CsAsTe2 [P21/c, monoclinic] by r2SCAN+rVV10 -> cell volume V 611.8 Å³, number of formula units Z 4
SnGeSi2P4 [I-4, tetragonal] by PET-OMat-S (machine-learned potential) -> cell volume V 338.3 Å³, number of atoms in the cell 16